r2SCAN meta-GGA predicts that Rb3TaO8 in I-42m has a unit cell volume (24 atoms) of 401.8 Å³. SevenNet-0 (machine-learned potential) predicts that Ba2BiTaO6 in P4/mmm has a unit cell volume of 163.0 Å³ and a number of formula units Z of 1. DFT (PBEsol) predicts that Cs2LiInI4 in P2/m has a cell volume (Z = 1) of 346.5 Å³. r2SCAN meta-GGA gives tetragonal LuMo2NaO8 in I-4 a unit cell volume (24 atoms) of 293.8 Å³ and a volume per atom of 12.24 Å³. PET-OMat-S (machine-learned potential) gives tetragonal La2NbRu6Ta3 in I4mm a cell volume V of 437.7 Å³, a number of formula units Z of 2 and a volume per atom of 18.24 Å³. PET-OMAD-S (machine-learned potential) gives anti-PbCl2-type rubidium sulfide a unit cell volume (12 atoms) of 408.8 Å³. HSE06 hybrid DFT predicts that rhombohedral BiCl6In2Rb in R3 has a cell volume (hexagonal axes) of 1107 Å³ and a number of formula units Z of 3. r2SCAN meta-GGA gives tetragonal CeGe2NiRu in P4/nmm a unit cell volume of 171.4 Å³ and a number of formula units Z of 2. DFT (PBE) predicts that hexagonal rubidium selenide (Rb2Se) in P63mc has a cell volume V of 525.2 Å³ and a number of formula units Z of 4. r2SCAN meta-GGA gives tetragonal LaO7RbRu2 in P4/mmm a conventional cell volume of 157.8 Å³ and a number of formula units Z of 1. r2SCAN meta-GGA gives hexagonal CoLaO9Si3 in P-6c2 a cell volume V (28 atoms) of 338.8 Å³ and a volume per atom of 12.10 Å³. MACE-MPA-0 (machine-learned potential) gives monoclinic Al2AsB3P4 in Cm a volume of the unit cell (20 atoms) of 306.9 Å³ and a volume per atom of 15.34 Å³.